Calculated properties

formula	space group	case	method	calculated E_gap [eV]
β-K2SO4-type Tl₂SeO₄	-	-	HSE	4.56
Cs2CuPdCl6	I4/mmm	-	HSE	0.00
MgTiPd₂Al₂	P3̄m1, trigonal	-	r²SCAN	0.00
Ag₂Cu	I4/mmm, tetragonal	-	HISS	0.00
Tl₂PuBrCl₄	R3̄m, rhombohedral	-	r2SCAN+rVV10	0.93
Be₂B₂O₅	Cmc2₁, orthorhombic	-	HSE	9.56
Zr4SnC2Se	P-6m2	(11-20) surface, 5.1 Å film	HSE	0.00
ordered Ba₀.₅Sr₀.₅O	P3̄m1, trigonal	-	DSH	5.45